compound & space group & theory & result \\
\hline
HgSTeZn & R3m & PET-OMat-S (machine-learned potential) & unit cell volume (hexagonal axes, 12 atoms) 338.1 Å³ \\
C$_5$PbSi$_4$ & I$\bar{4}$m2 & PBEsol & unit cell volume 232.6 Å³; number of formula units Z 2 \\
AgSb$_2$Sc & P4/nmm & r2SCAN+rVV10 & volume of the unit cell 179.5 Å³; number of formula units Z 2 \\
MnP-type NiSi & Pnma & PBEsol & unit-cell volume (8 atoms) 94.46 Å³; volume per atom 11.81 Å³ \\